Q: What does r2SCAN give for BaYCuTe3 in Cmcm?
A: The Ba rms displacement ⟨u²⟩^(1/2) per Cartesian component at 0 K is 4.3 pm and the Ba rms displacement ⟨u²⟩^(1/2) per Cartesian component at 300 K is 12.2 pm.

Task: estimate the r2SCAN result for Ga3PdZr2 in P63/mmc, no. 194.
Answer: DOS at E_F 0.42 per eV per atom